Calculated properties

With r2SCAN+rVV10, we obtain for a RuAl(110) contact to ML MoTe<sub>2</sub> an unrelaxed work of adhesion of 1.654 J/m^2, an out-of-plane spacing between the 2D layer and the electrode of 2.584 Å, a work function Φ of the contact of 4.852 eV and a vacuum level shift on adding the 2D layer of -0.563 eV. With r2SCAN+rVV10, we obtain for a PdBi<sub>2</sub> contact to ML SnS<sub>2</sub> an unrelaxed work of adhesion of 0.414 J/m^2, an out-of-plane spacing between the 2D layer and the electrode of 3.20 Å, a work function Φ of the contact of 3.82 eV and a vacuum level shift on adding the 2D layer of 1.32 eV. With r2SCAN+rVV10, we obtain for monolayer PdSe2 on In(001) (remark: the sheet didn't stay whole) an unrelaxed work of adhesion of 0.696 J/m^2, an out-of-plane spacing between the 2D layer and the electrode of 2.586 Å, a work function Φ of the contact of 4.045 eV and a vacuum level shift on adding the 2D layer of 0.519 eV. With r2SCAN+rVV10, we obtain for a Rh(110) contact to ML InSe (remark: the sheet didn't stay whole) an unrelaxed work of adhesion of 2.03 J/m^2, an out-of-plane spacing between the 2D layer and the electrode of 2.01 Å and a work function Φ of the contact of 4.56 eV.